First-principles data

At the HSE06 hybrid DFT level, gallium (space group Cmcm) shows a cell volume V of 74.51 Å³ and a number of atoms in the cell of 4.
At the r2SCAN meta-GGA level, IrInSn (space group Fddd) shows a unit cell volume of 962.9 Å³ and a number of atoms in the cell of 48.
According to DFT (PBE), sulvanite-type copper niobium selenide has a cell volume V (8 atoms) of 187.1 Å³.
According to MACE-MPA-0 (machine-learned potential), Ni3Fe (space group R-3m) has a cell volume (hexagonal axes, 12 atoms) of 134.1 Å³ and a volume per atom of 11.17 Å³.
According to DFT (PBEsol), intermetallic SrPt3Al2 (space group P6/mmm) has a cell volume of 107.8 Å³ and a number of atoms in the cell of 6.
According to r2SCAN meta-GGA, magnesium zirconium sulfide (Mg2ZrS4) (space group P4_122) has a unit cell volume (28 atoms) of 606.8 Å³.
According to r2SCAN-L, intermetallic NiAl4 (space group R-3m) has a unit cell volume (hexagonal axes) of 215.1 Å³ and a number of formula units Z of 3.
According to r2SCAN meta-GGA, Cs2SiSb2 (space group Ibam) has a unit cell volume (Z = 4) of 872.2 Å³.
According to PET-OMAD-S (machine-learned potential), lanthanum phosphide (La3P2) (space group R-3m) has a unit-cell volume (hexagonal axes, Z = 3) of 456.1 Å³ and a volume per atom of 30.41 Å³.
At the r2SCAN meta-GGA level, CuSe3O9 (space group Cc) shows a unit cell volume of 807.6 Å³, a number of formula units Z of 4 and a volume per atom of 15.53 Å³.
According to r2SCAN+D4, (PCl4)(ICl2) (space group P-421m) has a volume of the unit cell of 493.8 Å³ and a number of formula units Z of 2.
According to r2SCAN meta-GGA, 4H-germanium (space group P6_3/mmc) has a unit cell volume (8 atoms) of 183.0 Å³.
According to vdW-DF2, Zr4RhIn (space group P4/mmm) has a unit cell volume (Z = 1) of 136.3 Å³ and a volume per atom of 22.72 Å³.
At the DFT-LDA level, barium metatantalate (space group P-31m) shows a cell volume V of 134.7 Å³ and a number of atoms in the cell of 9.
At the DFT (PBEsol) level, Pb2ZrTiO6 (space group I4mm) shows a cell volume V (20 atoms) of 266.6 Å³ and a volume per atom of 13.33 Å³.
At the PET-OMat-S (machine-learned potential) level, iridium cobalt nickel silicide (IrCo2NiSi4) (space group Pmmm) shows a cell volume of 93.22 Å³, a number of formula units Z of 1 and a volume per atom of 11.65 Å³.
According to MACE-MPA-0 (machine-learned potential), foordite SnNb2O6 has a cell volume V (36 atoms) of 493.4 Å³.
According to r2SCAN+rVV10, In2Tl2SeS3 (space group P-3m1) has a cell volume V of 391.4 Å³ and a number of atoms in the cell of 16.
At the r2SCAN meta-GGA level, YCaPS (space group R3m) shows a unit cell volume (hexagonal axes) of 280.5 Å³ and a number of formula units Z of 3.
According to HSE06 hybrid DFT, BaPb4S5 (space group Immm) has a cell volume of 555.2 Å³ and a number of formula units Z of 2.
At the optB88-vdW level, cesium rubidium bismuth oxide (CsRb2BiO4) (space group I-42m) shows a cell volume (Z = 2) of 396.3 Å³ and a volume per atom of 24.77 Å³.
At the r2SCAN meta-GGA level, hafnium cobalt silicide (HfCo2Si2) (space group I4/mmm) shows a unit cell volume (10 atoms) of 130.7 Å³.
At the DFT (PBE) level, Sn3Ge3N8 (space group Imm2) shows a volume of the conventional unit cell of 343.5 Å³ and a number of formula units Z of 2.
According to r2SCAN meta-GGA, AsTe (space group C2/m) has a unit cell volume of 273.5 Å³, a number of atoms in the cell of 8 and a volume per atom of 34.19 Å³.
At the WC level, GeSiO4 (space group Cmmm) shows a conventional cell volume (12 atoms) of 105.3 Å³.
According to CHGNet 0.3.0+D3(BJ) (machine-learned potential), fluorite-type SrCl2 (space group Fm-3m) has a unit-cell volume (12 atoms) of 337.0 Å³.
At the DFT (PBEsol) level, SrPbPBr (space group R3m) shows a volume of the conventional unit cell (hexagonal axes, Z = 3) of 362.6 Å³.
According to DFT (PBEsol), D022 vanadium trialuminide (space group I4/mmm) has a volume of the unit cell (Z = 2) of 115.3 Å³.
According to r2SCAN+SOC, PuRh3 (space group Pm-3m) has a unit cell volume of 62.99 Å³, a number of atoms in the cell of 4 and a volume per atom of 15.75 Å³.
At the r2SCAN+D3(BJ) level, C16H10HgN4O2 (space group P-1) shows a cell volume V of 337.0 Å³ and a number of atoms in the cell of 33.
According to r2SCAN meta-GGA, MgY3Ga2 (space group P4/mmm) has a unit cell volume of 145.0 Å³ and a number of atoms in the cell of 6.
At the r2SCAN+rVV10 level, AmSI (space group R-3m) shows a cell volume V (hexagonal axes, Z = 6) of 583.7 Å³.